DFT (r2SCAN) run on Eu2Mg3H10 in C2/m, no. 12 finished: gap slope with pressure = -29.4 meV/GPa, calculated gap slope with log volume = 1.37 eV, calculated least direct gap slope with log volume = 1.37 eV, log moment slope with log volume = 0.00, hydrostatic bulk modulus = 46.5 GPa
r2SCAN+rVV10 run on Tl3VS4 in I-43m, no. 217 finished: field gradient Vzz (Tl) = -13.9 ×10²¹ V/m², field gradient's asymmetry (Tl) = 0.00, field gradient Vzz (V) = 0.00 ×10²¹ V/m², field gradient Vzz (S) = -1.96 ×10²¹ V/m², field gradient's asymmetry (S) = 0.00, quadrupole coupling size (S) = 3.30 MHz
DFT (r2SCAN) run on Y2C3N6 in C2/m, no. 12, under uniaxial strain of +2% in the [010] direction finished: mean electron effective mass = 0.80 m_e
DFT (r2SCAN) run on NaIn2SbO6 in R3 finished: energy above hull = 32 meV/atom, cohesive energy = 4.33 eV/atom, density = 6.18 g/cm³, formation energy with spin-orbit coupling = -1.782 eV/atom